| Compound | Symmetry | Method | Remark | Result |
|---|---|---|---|---|
| HfSnS2Se2 | P3m1 | rVV10 | - | cell volume V (Z = 1) 149.0 Å³; volume per atom 24.83 Å³ |
| LiCrS2 | C2/m | PBEsol | - | unit cell volume (8 atoms) 119.3 Å³ |
| Hf2PtSi | Amm2 | rev-vdW-DF2 | - | volume of the conventional unit cell (Z = 2) 145.2 Å³ |
| ZrPbS | P4/nmm | PBEsol | - | unit-cell volume (Z = 2) 128.2 Å³ |
| Ru2PtNi | P4mm | SCAN | - | volume of the conventional unit cell 51.53 Å³; number of formula units Z 1 |
| LiCu3O4 | C2/m | r²SCAN+rVV10 | - | unit-cell volume (16 atoms) 152.3 Å³ |
| Er10Mn13C18 | I-43m | r2SCAN | - | unit cell volume 1021 Å³; number of atoms in the cell 82; volume per atom 12.45 Å³ |
| TlAlF4 | P4/mmm | SevenNet-l3i5 (machine-learned potential) | - | unit cell volume 88.67 Å³; number of atoms in the cell 6 |
| Cd7HgS8 | Cm | Stillinger-Weber (force field) | - | volume of the unit cell (32 atoms) 795.9 Å³ |
| BaSr3Ag4Se6 | Cm | HSE06 | - | unit cell volume 746.4 Å³; number of formula units Z 2; volume per atom 26.66 Å³ |
| NiMoF6 | R-3 | MACE-MPA-0 (machine-learned potential) | - | unit cell volume (hexagonal axes) 342.1 Å³; number of formula units Z 3; volume per atom 14.25 Å³ |
| Rb4IrO4 | I4/m | r2SCAN | not the ground state | cell volume V 376.4 Å³; number of atoms in the cell 18 |